Formula; Symmetry; Case; Theory; Remark; Result
arsenolite (As4O6); Fd-3m; Ge on As's site; the study of a defect in HSE06 (with r²SCAN+rVV10's lattice and size correction); -; "HSE06 donor charge transition level below the conduction band minimum 4.69 eV; E_A − E_VBM of the defect (HSE06) 2.57 eV; HSE06 ionization energy of the deepest defect level, measured from the nearer band edge 2.57 eV"
HgCdIn6Ge6Sb2O28; R-3m; missing oxygen atom (v_O); a hydrogen-like model (on r²SCAN's band mass); a hydrogen-like estimate; "HSE06 donor charge transition level below the conduction band minimum 0.00 eV; HSE06-calculated depth of the deepest anion vacancy defect level, measured from the nearer of the VBM and CBM 0.02 eV"
CsCuMgTe2; I-4m2; missing tellurium atom (v_Te); the study of a defect in HSE06 (with r²SCAN's lattice and size correction); -; "HSE06 donor charge transition level below the conduction band minimum 2.00 eV; E_A − E_VBM of the defect (HSE06) 2.45 eV; HSE06-calculated depth of the deepest anion vacancy defect level, measured from the nearer of the VBM and CBM 0.77 eV"
Be2Ge2As3P; C2; Sb on Be's site; a hydrogen-like model (on r²SCAN's band mass); a hydrogen-like estimate; HSE06 donor charge transition level below the conduction band minimum 0.04 eV
Be2Sn2As3P; C2; sulfur dopant on a phosphorus site (S_P); the study of a defect in HSE06 (with r²SCAN's lattice and size correction); -; "HSE06 donor charge transition level below the conduction band minimum 0.17 eV; E_A − E_VBM of the defect (HSE06) 1.27 eV; HSE06 ionization energy of the deepest defect level, measured from the nearer band edge 0.17 eV"
ordered Hf0.5Zr0.5O2; P-1; titanium dopant on a zirconium site (Ti_Zr); the study of a defect in HSE06 (with r²SCAN's lattice and size correction); -; "HSE06 donor charge transition level below the conduction band minimum 4.67 eV; E_A − E_VBM of the defect (HSE06) 3.62 eV; HSE06 ionization energy of the deepest defect level, measured from the nearer band edge 1.81 eV"
wurtzite AlP; -; silicon dopant on a phosphorus site (Si_P); the study of a defect in HSE06 (with r²SCAN+rVV10's lattice and size correction); -; "HSE06 donor charge transition level below the conduction band minimum 2.65 eV; E_A − E_VBM of the defect (HSE06) 0.76 eV; HSE06 ionization energy of the deepest defect level, measured from the nearer band edge 0.76 eV"
monoclinic Y2MoO6; -; interstitial silver atom (Ag_i); the study of a defect in HSE06 (with r²SCAN's lattice and size correction); -; "HSE06 donor charge transition level below the conduction band minimum 0.96 eV; HSE06 ionization energy of the deepest defect level, measured from the nearer band edge 0.96 eV"
SrIn2O4; Pnma; V on Sr's site; the study of a defect in HSE06 (with r²SCAN's lattice and size correction); -; "HSE06 donor charge transition level below the conduction band minimum 0.57 eV; HSE06 ionization energy of the deepest defect level, measured from the nearer band edge 1.60 eV"
Li4Cu6Mg2As4S13; I-42m; nickel dopant on a copper site (Ni_Cu); the study of a defect in HSE06 (with r²SCAN's lattice and size correction); -; "HSE06 donor charge transition level below the conduction band minimum 2.27 eV; E_A − E_VBM of the defect (HSE06) 2.37 eV; HSE06 ionization energy of the deepest defect level, measured from the nearer band edge 0.28 eV"